Simulation summary

Compound, Space group, Case, Theory, Remark, Result
CKO3Tl, No. 15, -, r2SCAN meta-GGA, -, closest C–O contact distance 1.29 Å; closest K–O contact distance 2.67 Å; closest Tl–O contact distance 2.76 Å
PdAu5Ga4, C2/m, -, r2SCAN meta-GGA, -, DOS(EF) 0.35 per eV per atom
NbNiRuZn, I-4m2, -, r2SCAN meta-GGA, -, unscreened Drude plasma frequency ħω_p 4.37 eV; smallest principal Drude plasma energy ħω_p 2.25 eV; position of the lowest plasmon resonance 15.02 eV; solar absorptance of an opaque sample 41 %; fraction of daylight transmitted by a 10-nm-thick film 13 %; width of the hyperbolic region 0.00 eV
NaO6OsSr2, No. 2, -, r2SCAN meta-GGA, -, enthalpy of formation -2.17 eV/atom
PtGe2 on ZnO(10-10), -, -, r2SCAN meta-GGA, -, specific interfacial energy 1.14 J m-2
Sc0.875Mo0.125N, No. 225, statistically disordered mixed crystal, r2SCAN meta-GGA, -, V/N 11.1 A^3/atom
Ba6BiP3, No. 11, free holes, HSE06 + spin-orbit coupling, -, Seebeck coefficient at 600 K and a carrier concentration of 1e+18 cm⁻³ 576 μV K⁻¹; Seebeck coefficient at 600 K and a carrier concentration of 1e+19 cm⁻³ 381 μV K⁻¹; Seebeck coefficient at 600 K and a carrier concentration of 1e+20 cm⁻³ 191 μV K⁻¹; Seebeck coefficient at 600 K and a carrier concentration of 1e+21 cm⁻³ 16 μV K⁻¹
baddeleyite-type HfO2, -, N-on-O substitution complexed with a Cu interstitial, PBE0, -, charge-state transition level (4+/2+) referenced to the VBM 1.51 eV; charge-state transition level (2+/1+) referenced to the VBM 1.98 eV; charge-state transition level (1+/0) referenced to the VBM 2.59 eV
Er2NiSn6, No. 65, -, r2SCAN meta-GGA, -, elastic stiffness constant C44 40.9 GPa; elastic stiffness constant C55 61.2 GPa; elastic stiffness constant C66 45.7 GPa
Ta6WFe, I4/mmm, -, r2SCAN meta-GGA, -, Fe spin moment magnitude (with SOC) 1.79 μ_B
Tl3SmAc2Se6, C2/m, -, r²SCAN+rVV10, -, energy separation between the two highest valence bands 0.98 eV
BiDyK2Se4, No. 10, -, r²SCAN+rVV10 shifted to the HSE06 gap, 4f levels left out, "computed absorption edge offset above Eg 0.25 eV; photon energy hν at the 10 per micron onset of direct absorption 3.23 eV; linear absorption coefficient (direct transitions, 589 nm) 0.00 per μm; theoretical maximum power conversion efficiency of a 0.5 μm thick solar cell from direct absorption 8.0 %"
Ga5InSr5, No. 187, "neutral Sr interstitial, 33-atom cell, from the pure elements", DFT-LDA, doubtful: it includes the strain energy of another functional's geometry, defect formation enthalpy ΔHf 1.64 eV
Ge2HfTiV2, No. 107, -, r2SCAN meta-GGA, -, EFG Vzz (Hf) -10.6 ×10²¹ V/m²; asymmetry parameter of the electric field gradient at Hf 0.00; unsigned quadrupole coupling constant (QCC) of Hf 863 MHz; highest NQR transition frequency for Hf 185 MHz; EFG Vzz (Ti) -2.60 ×10²¹ V/m²; asymmetry parameter of the electric field gradient at Ti 0.00
Pt2Cu3Zn, Cmmm, -, r2SCAN meta-GGA, -, perceptual lightness L* 82; CIELAB a* 0.00; CIELAB b* 4; colour coordinate C* (CIELAB) 4
Co6Ge6Sc, No. 189, "(10-11)-oriented surface, outermost layer Sc, subsurface Ge and, on the other side, outermost layer Ge, subsurface Co", r2SCAN meta-GGA, -, averaged surface energy E_surf 1.60 J m-2; directionally averaged mean tensile surface stress f 1.2 N/m
FeO9Sr3Ta2, No. 12, -, r²SCAN+U shifted to the HSE06 gap, -, "computed absorption edge offset above Eg 0.53 eV; photon energy hν at the 10 per micron onset of direct absorption 5.18 eV; linear absorption coefficient (direct transitions, 589 nm) 0.00 per μm; theoretical maximum power conversion efficiency of a 0.5 μm thick solar cell from direct absorption 10.2 %"
B3Cd5ClO9, No. 8, -, r2SCAN meta-GGA, -, highest linear electro-optical (Pockels) coefficient 3.54 pm/V; maximum electro-optic figure of merit n³r 24.6 pm/V; maximum n³r/ε with ε along the applied field 1.86 pm/V
CoFe5, No. 123, -, r2SCAN meta-GGA, -, EFG Vzz (Co) -0.60 ×10²¹ V/m²; asymmetry parameter of the electric field gradient at Co 0.00; unsigned quadrupole coupling constant (QCC) of Co 6.09 MHz; highest NQR transition frequency for Co 1.31 MHz
Ca3Ga2Ge2, C2/m, -, r2SCAN meta-GGA, -, absorption cross section per unit volume of a small sphere in water from 400 to 700 nm 14 μm²/μm³; absorption cross section per unit volume of a small sphere in water from 700 to 1350 nm 6.2 μm²/μm³
Mg4Rh3, I4/mmm, -, r2SCAN meta-GGA, -, DOS(EF) 0.42 per eV per atom
GaGe3Zr2, No. 38, -, r2SCAN meta-GGA, -, perceptual lightness L* 78; CIELAB a* 0.00; CIELAB b* 0.00; colour coordinate C* (CIELAB) 0.00
NaLa(SO4)2·H2O, No. 152, -, r2SCAN meta-GGA, -, largest electronic linear electro-optic coefficient r^el 0.01 pm/V
C2Cl4N3P, No. 63, -, r²SCAN+rVV10, -, V/N 19.0 A^3/atom